Computed values

Q: What does r2SCAN+rVV10 give for Rb₃HoY₂Se₆ (C2/m) (remark: 4f levels left out)?
A: The ΔE_hull is 0.0 meV/atom and the crystallographic density D_x is 4.95 g/cc.

Task: estimate the r2SCAN+rVV10 result for Cu2CdGeTe2Se2 (Fmm2).
Answer: g(E_F) 0.006 per eV per atom